## Sn₆Au₃La₂ in I4mm
r²SCAN results
E_hull: 40 meV atom⁻¹
E_coh per atom: 3.96 eV per atom
D(E_F): 0.42 per eV per atom
band-structure Sommerfeld coefficient γ_band: 11.0 mJ/(mol K²)
theoretical density: 9.19 g cm⁻³
energy of formation including the spin-orbit interaction: -0.541 eV per atom
measured: Sn6Au3La2 (La2Zn3Ge6 type, Cmcm): Sommerfeld coefficient 1.18 mJ/(mol K²) (polycrystal, from C/T fit at 0.4-4 K, specific heat)

## mu-phase Fe₆Ta₇
r²SCAN results
molar heat capacity at constant volume at 50 K: 82 J/(mol K)
molar heat capacity at constant volume at 100 K: 196 J/(mol K)
molar heat capacity at constant volume at 200 K: 281 J/(mol K)
molar heat capacity at constant volume at 298 K: 303 J/(mol K)
molar heat capacity at constant volume at 600 K: 318 J/(mol K)
molar heat capacity at constant volume at 1000 K: 322 J/(mol K)

## Rh₉W₂Mg in P4/mmm
r²SCAN results
E_hull: 6 meV atom⁻¹
E_coh per atom: 5.84 eV per atom
D(E_F): 0.63 per eV per atom
band-structure Sommerfeld coefficient γ_band: 17.8 mJ/(mol K²)
theoretical density: 12.88 g cm⁻³
energy of formation including the spin-orbit interaction: -0.278 eV per atom

## AlPd₁₅Hf₄ in P4/mmm
r²SCAN results
E_hull: 0.0 meV atom⁻¹
E_coh per atom: 5.37 eV per atom
D(E_F): 0.09 per eV per atom
band-structure Sommerfeld coefficient γ_band: 4.2 mJ/(mol K²)
theoretical density: 12.5 g cm⁻³
energy of formation including the spin-orbit interaction: -0.844 eV per atom